First-principles data

[r2SCAN meta-GGA] Zr3Y (P6_3/mmc): E above hull = 77 meV/atom, cohesive energy of the solid = 5.22 eV atom⁻¹, density of states at the Fermi level = 0.68 per eV per atom, bare linear specific-heat coefficient γb = 6.44 mJ/(mol K²), density = 5.94 g/cm3
[PBEsol+DMFT] A15 AuNb3: Sommerfeld constant = 20.500 mJ/(mol K²); vs experimental value: Sommerfeld coefficient = 22.84 mJ/(mol K²) (A15)
[r2SCAN meta-GGA] Cu2SrSi (P6_3/mmc): E above hull = 4 meV/atom, cohesive energy of the solid = 3.88 eV atom⁻¹, density of states at the Fermi level = 0.34 per eV per atom, bare linear specific-heat coefficient γb = 3.20 mJ/(mol K²), density = 5.16 g/cm3
[PBEsol+DMFT] Ni6Pd2N, (111) thin film, thickness ≈ 8 Å, indices referred to the ordered cell: Sommerfeld constant = 66.402 mJ/(mol K²)
[r2SCAN meta-GGA] SnNb5Ge2 (I4/mcm): E above hull = 0.0 meV/atom, cohesive energy of the solid = 5.84 eV atom⁻¹, density of states at the Fermi level = 0.47 per eV per atom, bare linear specific-heat coefficient γb = 8.88 mJ/(mol K²), density = 8.56 g/cm3, energy of formation including the spin-orbit interaction = -0.447 eV atom⁻¹
[r2SCAN meta-GGA] Pt9CrSb2 (P4/mmm): E above hull = 77 meV/atom, cohesive energy of the solid = 5.19 eV atom⁻¹, density of states at the Fermi level = 0.49 per eV per atom, bare linear specific-heat coefficient γb = 13.8 mJ/(mol K²), density = 17.65 g/cm3, energy of formation including the spin-orbit interaction = -0.179 eV atom⁻¹
[r2SCAN meta-GGA] Ta2MnCaN4 (Cmcm): E above hull = 95 meV/atom, cohesive energy of the solid = 6.19 eV atom⁻¹, density of states at the Fermi level = 0.05 per eV per atom, bare linear specific-heat coefficient γb = 0.88 mJ/(mol K²), density = 9.34 g/cm3, energy of formation including the spin-orbit interaction = -1.138 eV atom⁻¹
[r2SCAN meta-GGA] Pt4Pd2Ca2P (I4/mmm): E above hull = 40 meV/atom, cohesive energy of the solid = 5.13 eV atom⁻¹, density of states at the Fermi level = 0.48 per eV per atom, bare linear specific-heat coefficient γb = 10.26 mJ/(mol K²), density = 11.74 g/cm3, energy of formation including the spin-orbit interaction = -0.817 eV atom⁻¹
[r²SCAN+U] BaNi2P2O8 (R-3): S_vib(50 K) = 16 J/(mol K), S_vib(100 K) = 57 J/(mol K), S_vib(200 K) = 148 J/(mol K), S_vib(298 K) = 226 J/(mol K), S_vib(600 K) = 406 J/(mol K), S_vib(1000 K) = 558 J/(mol K)
[PBEsol+DMFT] NbHfN (P4/nmm): Sommerfeld constant = 3.915 mJ/(mol K²)
[PBEsol+DMFT] Rh3CaGe2 (P6/mmm): Sommerfeld constant = 4.494 mJ/(mol K²)
[r²SCAN+rVV10] Ca3AsCl3 (Pm-3m): CV,m at 50 K = 53.9 J/(mol K), CV,m at 100 K = 116.2 J/(mol K), CV,m at 200 K = 155.4 J/(mol K), CV,m at 298 K = 165.2 J/(mol K), CV,m at 600 K = 172.2 J/(mol K), CV,m at 1000 K = 173.6 J/(mol K)
[r²SCAN+rVV10] a-Ge–Se (26 at.% Ge and 74 at.% Se) (remark: a learned potential made the glass): vibrational entropy (300 K) = 4.87 k_B per atom, zero-point vibrational energy (ZPVE) = 28.2 meV/atom
[r2SCAN meta-GGA] NdO2H2Cl (P2_1/m): S_vib(50 K) = 9.0 J/(mol K), S_vib(100 K) = 31.2 J/(mol K), S_vib(200 K) = 76.8 J/(mol K), S_vib(298 K) = 114.0 J/(mol K), S_vib(600 K) = 193.8 J/(mol K), S_vib(1000 K) = 259.2 J/(mol K)
[r2SCAN meta-GGA] Co2Y3Si2 (Pbcm): E above hull = 48 meV/atom, cohesive energy of the solid = 5.03 eV atom⁻¹, density of states at the Fermi level = 0.47 per eV per atom, bare linear specific-heat coefficient γb = 7.84 mJ/(mol K²), density = 5.54 g/cm3
[PBEsol+DMFT] Ta4Mo (R-3m), +0.75% uniaxial strain along [11-20]: Sommerfeld constant = 12.265 mJ/(mol K²)
[r2SCAN meta-GGA] CuMg3Y (I4mm): E above hull = 101 meV/atom, cohesive energy of the solid = 2.68 eV atom⁻¹, density of states at the Fermi level = 0.61 per eV per atom, bare linear specific-heat coefficient γb = 7.25 mJ/(mol K²), density = 3.31 g/cm3
[r2SCAN meta-GGA] Ag2MnGeS4 (I-4): CV,m at 50 K = 67.2 J/(mol K), CV,m at 100 K = 116.0 J/(mol K), CV,m at 200 K = 165.6 J/(mol K), CV,m at 298 K = 182.4 J/(mol K), CV,m at 600 K = 195.2 J/(mol K), CV,m at 1000 K = 197.6 J/(mol K)
[r²SCAN+rVV10] Y2S (P4/nmm): E above hull = 9 meV/atom, cohesive energy of the solid = 5.46 eV atom⁻¹, density of states at the Fermi level = 0.34 per eV per atom, bare linear specific-heat coefficient γb = 2.37 mJ/(mol K²), density = 4.54 g/cm3
[r2SCAN meta-GGA] TiWCr4 (F-43m): E above hull = 162 meV/atom, cohesive energy of the solid = 4.29 eV atom⁻¹, density of states at the Fermi level = 0.88 per eV per atom, bare linear specific-heat coefficient γb = 12.48 mJ/(mol K²), density = 9.35 g/cm3, energy of formation including the spin-orbit interaction = 0.148 eV atom⁻¹
[r2SCAN meta-GGA] Zr12Zn3Al (P4/mmm): E above hull = 24 meV/atom, cohesive energy of the solid = 4.94 eV atom⁻¹, density of states at the Fermi level = 0.82 per eV per atom, bare linear specific-heat coefficient γb = 30.9 mJ/(mol K²), density = 6.64 g/cm3
[PET-MAD, harmonic, on a structure that the potential relaxed and DFT didn't] CuGe3 (P-3m1): MLIP ratio of the top to the bottom of the first phonon gap (1 if gapless) = 1, zero-point energy from a machine-learned potential = 33.0 meV/atom, MLIP vibrational entropy S_vib at 298 K = 133.2 J/(mol K)
[r2SCAN meta-GGA] RhGaCoS4 (P4_122): E above hull = 58 meV/atom, cohesive energy of the solid = 4.16 eV atom⁻¹, density of states at the Fermi level = 0.26 per eV per atom, bare linear specific-heat coefficient γb = 4.27 mJ/(mol K²), density = 5.03 g/cm3
[r2SCAN meta-GGA] Zr3RhN (Cmcm): E above hull = 0.0 meV/atom, cohesive energy of the solid = 6.66 eV atom⁻¹, density of states at the Fermi level = 0.52 per eV per atom, bare linear specific-heat coefficient γb = 6.15 mJ/(mol K²), density = 7.70 g/cm3
[PBEsol+DMFT] Ru2ZrHfN4 (P3m1): Sommerfeld constant = 7.008 mJ/(mol K²)
[r²SCAN+rVV10, harmonic, at constant volume] RuTeSe (P2_13): constant-volume heat capacity at 298 K (r2SCAN, harmonic approximation) = 69.6 J/(mol K)
[PBEsol+DMFT] TiWC2 (R-3m): Sommerfeld constant = 2.896 mJ/(mol K²)
[r2SCAN meta-GGA] BaZn2Al3 (P6/mmm): E above hull = 43 meV/atom, cohesive energy of the solid = 2.85 eV atom⁻¹, density of states at the Fermi level = 0.39 per eV per atom, bare linear specific-heat coefficient γb = 5.52 mJ/(mol K²), density = 4.65 g/cm3
[PBEsol+DMFT] Co3BSn (Pm-3m), [001], [110] shear strain component = +1.5%: Sommerfeld constant = 8.775 mJ/(mol K²)
[r2SCAN meta-GGA] Al2Sr (P4/nmm): E above hull = 17 meV/atom, cohesive energy of the solid = 3.28 eV atom⁻¹, density of states at the Fermi level = 0.19 per eV per atom, bare linear specific-heat coefficient γb = 1.32 mJ/(mol K²), density = 2.98 g/cm3; vs experimental value: Al2Sr (orthorhombic, Imma): density = 3.12 g/cm³
[r2SCAN meta-GGA] ScBaSe2F (P4/mmm): CV,m at 50 K = 45.0 J/(mol K), CV,m at 100 K = 83.5 J/(mol K), CV,m at 200 K = 109.5 J/(mol K), CV,m at 298 K = 117.0 J/(mol K), CV,m at 600 K = 122.5 J/(mol K), CV,m at 1000 K = 124.0 J/(mol K)
[r2SCAN meta-GGA] AgSc3N (P4/mbm): E above hull = 23 meV/atom, cohesive energy of the solid = 4.95 eV atom⁻¹, density of states at the Fermi level = 0.70 per eV per atom, bare linear specific-heat coefficient γb = 8.30 mJ/(mol K²), density = 4.94 g/cm3